Calculated properties

tetragonal Au₃Li₄Sb (space group I4/mmm) by PET-MAD-S 1.6 (machine-learned potential) -> unit-cell volume (16 atoms) 260.5 Å³
ZrRu2N (space group P4/nmm) by HSE12s (remark: doubtful) -> unit-cell volume 105.6 Å³, number of atoms in the cell 8, volume per atom 13.19 Å³
Sc2GeTe (space group I-42d) by PET-OMat-S (machine-learned potential) -> unit-cell volume (16 atoms) 519.2 Å³
monoclinic SnHfS₄ (space group P2/m) by r²SCAN+D3(BJ) -> unit-cell volume (6 atoms) 137.3 Å³, volume per atom 22.88 Å³
orthorhombic GaAl₂Zn₃Y₆ (space group Immm) by r2SCAN meta-GGA -> unit-cell volume (Z = 2) 550.9 Å³, volume per atom 22.95 Å³
monoclinic CdCu₂SiSTe₃ (space group Cm) by GGA-PBEsol -> unit-cell volume (Z = 2) 397.8 Å³
rhombohedral NbKS₃ (space group R3m) by GGA-PBE -> unit-cell volume (hexagonal axes, 15 atoms) 361.3 Å³
tetragonal AgAu₂Mg₂ (space group P4/mbm) by SevenNet-0 (machine-learned potential) -> unit-cell volume 191.6 Å³, number of formula units Z 2, volume per atom 19.16 Å³
tetragonal Ti₂BaNaO₆ (space group P4/mmm) by r²SCAN+SOC -> unit-cell volume (Z = 1) 121.7 Å³, volume per atom 12.17 Å³
monoclinic Li₂Ge₂AsP (space group Pm) by B3PW91 -> unit-cell volume 119.0 Å³, number of formula units Z 1
monoclinic Nb₂O₅ (space group C2/m) by HSE06 hybrid DFT -> unit-cell volume (14 atoms) 247.1 Å³
tetragonal Co₅Zr₄Mg (space group P4/mmm) by GGA-PBEsol -> unit-cell volume (10 atoms) 151.8 Å³, volume per atom 15.18 Å³
tetragonal Ni₄Mn₄Co₄CuFe₃ (space group I4mm) by PET-OMat-S (machine-learned potential) -> unit-cell volume 377.2 Å³, number of formula units Z 2
triclinic Mn₃LaCa₃O₉ (space group P1) by r²SCAN+U -> unit-cell volume 203.0 Å³, number of atoms in the cell 16
kesterite ZnCu₂GeSe₄ by r²SCAN+rVV10 -> unit-cell volume (Z = 2) 343.4 Å³, volume per atom 21.46 Å³
monoclinic HgMgS₁₀ (space group C2/m) by DFT-LDA -> unit-cell volume 490.9 Å³, number of formula units Z 2